First-principles data

With PBEsol, we obtain for SnAg3 in Pm-3m, No. 221 a volume of the unit cell (Z = 1) of 72.72 Å³ and a volume per atom of 18.18 Å³.
With LAK, we obtain for ordered La2YSn0.5Si0.5C in I4/mmm, No. 139 a conventional cell volume (20 atoms) of 541.4 Å³ and a volume per atom of 27.07 Å³.
With rev-vdW-DF2, we obtain for MoWO6 in P-1 a cell volume V of 204.0 Å³, a number of atoms in the cell of 16 and a volume per atom of 12.75 Å³.
With r2SCAN, we obtain for Sc6AsP2S3 in C2/m, No. 12 a unit cell volume (Z = 2) of 446.1 Å³ and a volume per atom of 18.59 Å³.
Calculations on Ag2Au2Mg4SrBa in Amm2, No. 38 with HSE06 yield a unit cell volume of 513.0 Å³, a number of formula units Z of 2 and a volume per atom of 25.65 Å³.
Calculations on PdCu3Si4O12 in Pmma, No. 51 with r2SCAN+U+rVV10 yield a unit cell volume of 461.6 Å³ and a number of formula units Z of 2.
Calculations on BaSr2Zn in I4/mmm with PBEsol yield a unit cell volume (Z = 4) of 658.6 Å³.
With SevenNet-l3i5 (machine-learned potential), we obtain for TaNi in P4/nmm, No. 129 a volume of the unit cell (4 atoms) of 57.80 Å³.
With r2SCAN, we obtain for GaAuSe2 in P-4m2, No. 115 a cell volume (4 atoms) of 98.42 Å³.
Calculations on Cu2CaO3 in Pmmn, No. 59 with PBE yield a conventional cell volume (12 atoms) of 153.0 Å³.
Calculations on NiEr2BaO5 in Immm, No. 71 with PBEsol yield a cell volume V (Z = 2) of 234.7 Å³ and a volume per atom of 13.04 Å³.
With r2SCAN+rVV10, we obtain for cubic VSrO3 in Pm-3m, No. 221 a volume of the conventional unit cell (5 atoms) of 55.67 Å³.
Calculations on hafnium(IV) oxide in P3221, No. 154 with MACE-MPA-0 (machine-learned potential) yield a unit cell volume of 206.3 Å³, a number of formula units Z of 3 and a volume per atom of 22.92 Å³.
Calculations on aluminium tetraoxycarbide in Cmc21, No. 36 with MACE-MPA-0+D3(BJ) (machine-learned potential) yield a unit cell volume (36 atoms) of 444.2 Å³.
Calculations on GaInP2 in P3m1, No. 156 with PET-MAD-S 1.6 (machine-learned potential) yield a unit cell volume of 275.4 Å³ and a number of formula units Z of 3.
With PET-OMat-S (machine-learned potential), we obtain for ordered In0.75Al0.25Sb0.75As0.25 in Pmm2, No. 25 a unit cell volume (8 atoms) of 263.6 Å³.
Calculations on Sn3Ge2 in R3m with optPBE-vdW yield a unit cell volume (hexagonal axes) of 951.3 Å³, a number of atoms in the cell of 30 and a volume per atom of 31.71 Å³.
Calculations on In6Ir in P4/mmm, No. 123 with r2SCAN yield a unit-cell volume of 168.6 Å³ and a number of atoms in the cell of 7.
With r2SCAN, we obtain for PdY2Ge in P21/m, No. 11 a cell volume of 184.0 Å³, a number of atoms in the cell of 8 and a volume per atom of 23.00 Å³.
Calculations on BaDy2PdO5 in P4/mbm with r2SCAN yield a volume of the unit cell of 248.2 Å³, a number of atoms in the cell of 18 and a volume per atom of 13.79 Å³.
Calculations on ZnCs2Ge3S8 in P21/c, No. 14 with SCAN (remark: it relaxed far from the starting structure) yield a conventional cell volume (Z = 4) of 1589 Å³ and a volume per atom of 28.38 Å³.
With r2SCAN, we obtain for HgLaO2Br in P21/m, No. 11 a unit-cell volume (Z = 2) of 204.7 Å³.
Calculations on Nb2SnC MAX phase in P63/mmc with r2SCAN+D3 yield a conventional cell volume (8 atoms) of 125.4 Å³.
With SevenNet-0 (machine-learned potential), we obtain for W3TaN4 in Pmm2, No. 25 a unit cell volume of 83.89 Å³ and a number of atoms in the cell of 8.
With r2SCAN, we obtain for RhLi4N2 in P63/mmc, No. 194 a unit cell volume (14 atoms) of 139.7 Å³.
With PBEsol, we obtain for HfTi3S8 in R-3m a unit-cell volume (hexagonal axes) of 698.8 Å³ and a number of formula units Z of 3.
With PBEsol, we obtain for ordered Zn0.2Cd0.8S0.2Se0.8 in Imm2, No. 44 a volume of the unit cell of 523.1 Å³, a number of atoms in the cell of 20 and a volume per atom of 26.15 Å³.
Calculations on α-Sr2CrO4 in I4/mmm with vdW-DF (remark: not the ground state) yield a cell volume of 191.2 Å³ and a number of atoms in the cell of 14.
Calculations on AuPb2 in I4/mcm, No. 140 with r2SCAN yield a unit-cell volume of 314.4 Å³ and a number of formula units Z of 4.
Calculations on AlMo2W in Ama2, No. 40 with EAM (force field) yield a unit-cell volume (16 atoms) of 264.1 Å³.
With r2SCAN, we obtain for Ga3Rh4Ca2Ge in P-4m2, No. 115 a volume of the conventional unit cell of 180.6 Å³ and a number of atoms in the cell of 10.
With r2SCAN, we obtain for PuSrNa2S4 in P2/m, No. 10 a volume of the unit cell of 195.0 Å³ and a number of formula units Z of 1.